Simulation summary

Cu-Al-Sn compound Cu15Al4Sn [P4/m] by DFT (r2SCAN) -> energy of formation -0.13 eV per atom
calcium vanadium oxide CaV4O11 [C2/m] by DFT (r2SCAN) -> energy of formation -2.64 eV per atom
Cu3SbSe4 [I-42m] by PBE+D3 -> energy of formation -0.11 eV per atom [measured: formation enthalpy -0.2314 eV/atom (298 K, EMF)]
lutetium manganese silicide LuMn2Si2 [I4/mmm] by DFT (r2SCAN) -> energy of formation -0.61 eV per atom
dysprosium palladium antimonide DyPdSb [P63mc] by DFT (r2SCAN) -> energy of formation -1.20 eV per atom
lithium technetium oxide LiTcO4 [P21/c] by DFT (r2SCAN) -> energy of formation -1.79 eV per atom
Ca-Cd-Ga compound CaCdGa [C2/m] by r²SCAN+rVV10 -> energy of formation -0.48 eV per atom
YCuOS [R-3m] by DFT (PBEsol) -> energy of formation -2.11 eV per atom
sodium neptunium hafnium nitride Na2NpHfN4 [P2/m] by DFT (r2SCAN) -> energy of formation -1.23 eV per atom
Eu(TeO3)I [P21/c] by r²SCAN+rVV10 -> energy of formation -1.93 eV per atom
Ag2AsOF5 [Imm2] by DFT (r2SCAN) -> energy of formation -1.62 eV per atom
Pb3ZnSTe3 [R3m] by DFT (PBEsol) -> energy of formation -0.34 eV per atom
Zr3GaC [Cmcm] by hybrid DFT (HSE06) (remark: doubtful: it includes the strain energy of another functional's geometry) -> energy of formation -0.81 eV per atom
hafnium indium nitride Hf2InN2 [P2/m] by rVV10 -> energy of formation -1.05 eV per atom
BiTeOF7 [P-1] by hybrid DFT (HSE06) -> energy of formation -2.04 eV per atom
lutetium platinum silicide LuPt2Si2 [I4/mmm] by DFT (r2SCAN) -> energy of formation -1.02 eV per atom